* Pu<sub>2</sub>Ir<sub>3</sub>Rh<sub>3</sub>B<sub>4</sub> (space group #191), superlattice with a 1 + 1 repeat: DFT-r2SCAN electronic density of states near the Fermi level (within about 0.4 eV) 0.598 states/eV per atom, near-E<sub>F</sub> spin polarization 59.26 %, highest spin magnetic moment among all atomic sites 5.319 μ_B
* Hf<sub>2</sub>V<sub>3</sub>Mn (space group #166): DFT-r2SCAN magnetic Curie temperature 620 K, mean-field transition temperature T<sub>MF</sub> 1110 K, Curie–Weiss θ -1750 K, magnon bandwidth W 598 meV
* Hf<sub>2</sub>Co<sub>2</sub>PdAl<sub>5</sub> (space group #127): DFT-r2SCAN lightness (L*) 79, CIELAB red-green coordinate a* 1, b* 8, chroma C* 8
* C<sub>2</sub>H<sub>3</sub>AuClN (space group #11), at p = 2 GPa: MS0 computed lowest direct band-gap energy E<sub>dir</sub> 3.412 eV